Calculations on Cd1 Cs1 Li1 Te2 (I-4m2) with HSE yield a unit cell volume of 346.0 Å³ and a number of formula units Z of 2.
With r²SCAN, we obtain for C2 Ga1 Ta3 (P6$_3$/mmc) a volume of the unit cell of 157.3 Å³, a number of formula units Z of 2 and a volume per atom of 13.11 Å³.
With PET-OMat (a learned potential that was trained on PBE), at its own relaxed structure and not DFT's, we obtain for Sb2O3 (Fd-3m) a unit cell volume (Z = 16) of 1514 Å³.
With GGA-PBEsol, we obtain for Co4 N3 (I4/mmm) a cell volume V (14 atoms) of 113.7 Å³.